First-principles data

Mn1 Ni1 O4 Zn1 (space group P4122, no. 91) by r²SCAN+U and HSE06 → C11 305 GPa, C12 117 GPa, C13 155 GPa, C33 252 GPa, C44 92.7 GPa, C66 55.0 GPa